PBEsol run on orthorhombic Ta2V2CN in Imm2, orthorhombic finished: density of states within about 0.2 eV of the Fermi energy = 0.834 states/eV per atom, Hill-averaged shear modulus GH = 91.44 GPa, Young's modulus E in the Hill approximation = 241.4 GPa, isotropically averaged Drude plasma energy = 3.108 eV, directionally averaged resistivity–mean free path product = 12.16 10⁻¹⁶ Ω m², Poisson's ratio νH in the Hill approximation = 0.320
r²SCAN+SOC run on cubic SrLaAuIn in F-43m, cubic finished: density of states within about 0.2 eV of the Fermi energy = 0.715 states/eV per atom, mean Fermi speed = 4.371 10⁵ m/s
WC run on orthorhombic TiAuZnAl in Pmmm, orthorhombic finished: density of states within about 0.2 eV of the Fermi energy = 0.559 states/eV per atom, mean Fermi speed = 4.415 10⁵ m/s
HSE06 run on cubic niobium(II) oxide (NbO) in Pm-3m, cubic, +1% uniaxial strain along [111], other dimensions held finished: density of states within about 0.2 eV of the Fermi energy = 0.232 states/eV per atom, energy difference ΔE with respect to the unstrained lattice = 1.647 meV atom⁻¹, σ (uniaxial, tension positive) = 4.403 GPa
HSE06 run on orthorhombic BaEuAg2Cu2Ge4 in C222, orthorhombic, +2% uniaxial strain along [001], other dimensions held (remark: doubtful) finished: density of states within about 0.2 eV of the Fermi energy = 0.308 states/eV per atom
r²SCAN+rVV10 run on HfZrTiTe6 in P3m1 finished: density of states within about 0.2 eV of the Fermi energy = 0.317 states/eV per atom
PBEsol run on tetragonal NbAg3 in P4/nmm, tetragonal, on the lattice of HfAg3 finished: density of states within about 0.2 eV of the Fermi energy = 0.528 states/eV per atom
HSE06 run on tetragonal BaMgAgGe2 in I-4m2, tetragonal finished: density of states within about 0.2 eV of the Fermi energy = 0.226 states/eV per atom
r2SCAN run on trigonal TaWSe2Te2 in P3m1, trigonal, +1% biaxial strain in the (0001) plane finished: density of states within about 0.2 eV of the Fermi energy = 0.479 states/eV per atom
MGGAC run on hexagonal vanadium digermanide (VGe2) in P6222, hexagonal, +2% biaxial strain in the (0001) plane, other dimensions held (remark: doubtful: the average over energy may be far from the value at the Fermi level itself, and can even change the other way) finished: density of states within about 0.2 eV of the Fermi energy = 0.550 states/eV per atom
r2SCAN run on orthorhombic La2PtCu in Amm2, orthorhombic finished: density of states within about 0.2 eV of the Fermi energy = 0.890 states/eV per atom, mean Fermi speed = 3.857 10⁵ m/s
LDA run on monoclinic CuNbS3 in P21/m, monoclinic finished: density of states within about 0.2 eV of the Fermi energy = 0.190 states/eV per atom
vdW-DF run on trigonal Nb3Al2Mo4 in P-3m1, trigonal, -4.5% uniaxial strain along [1-100], other dimensions held finished: density of states within about 0.2 eV of the Fermi energy = 0.640 states/eV per atom
SCAN run on cubic NbCo3 in Fm-3m, cubic, on the lattice of NbCu3 finished: density of states within about 0.2 eV of the Fermi energy = 0.860 states/eV per atom, mean Fermi speed = 2.782 10⁵ m/s, degree of spin polarisation around EF = -23.92 %, maximum site-projected spin moment = 1.993 Bohr magnetons
PBEsol run on PdPtCu2O4 in P2/m, -3% uniaxial strain along [001] finished: density of states within about 0.2 eV of the Fermi energy = 0.710 states/eV per atom, σ (uniaxial, tension positive) = -8.713 GPa
rSCAN run on tetragonal MoRu3Al2 in P4/mmm, tetragonal finished: density of states within about 0.2 eV of the Fermi energy = 0.620 states/eV per atom
LDA run on ZrHfS3Te in P3m1, +1% biaxial strain in the (0001) plane finished: density of states within about 0.2 eV of the Fermi energy = 0.253 states/eV per atom, energy difference ΔE with respect to the unstrained lattice = 1.971 meV atom⁻¹, ⟨σ∥⟩ (tension positive) = 1.327 GPa
LDA run on hexagonal BaLiSi in P63/mmc, hexagonal, on the lattice of BaZnSi finished: density of states within about 0.2 eV of the Fermi energy = 0.932 states/eV per atom
BEEF-vdW run on rhombohedral Pt3CuSi6 in R-3m, rhombohedral finished: density of states within about 0.2 eV of the Fermi energy = 0.228 states/eV per atom
PBEsol run on orthorhombic NbRh2 in Cmmm, orthorhombic finished: density of states within about 0.2 eV of the Fermi energy = 0.628 states/eV per atom, Hill-averaged shear modulus GH = 118.5 GPa, Young's modulus E in the Hill approximation = 309.4 GPa, Poisson's ratio νH in the Hill approximation = 0.305, polycrystalline P-wave velocity = 6.123 km s⁻¹, transverse acoustic velocity vT in polycrystalline form = 3.242 km s⁻¹
HSE06 run on Hf2BAs in Cmcm finished: density of states within about 0.2 eV of the Fermi energy = 0.257 states/eV per atom
r2SCAN run on cubic IrRhZnSn(110) in F-43m, cubic, 6.6 Å film finished: density of states within about 0.2 eV of the Fermi energy = 0.579 states/eV per atom
PBEsol run on cubic LiMgPdSn(110) in F-43m, cubic, 4.5 Å film finished: density of states within about 0.2 eV of the Fermi energy = 0.444 states/eV per atom
r2SCAN run on tetragonal ordered MgZnZr0.5Ti0.5Ir in P-4m2, tetragonal finished: density of states within about 0.2 eV of the Fermi energy = 0.655 states/eV per atom, Hill-averaged shear modulus GH = 52.11 GPa, Young's modulus E in the Hill approximation = 139.3 GPa, elastic modulus C11 = 228.0 GPa, elastic modulus C12 = 71.47 GPa, elastic modulus C13 = 123.7 GPa